r2SCAN meta-GGA gives the (100) surface of SiO2 (I-42d) an E_vac − E_VBM of 8.7 eV. As measured, SiO2 (amorphous) has a surface ionisation energy of 9.4 eV.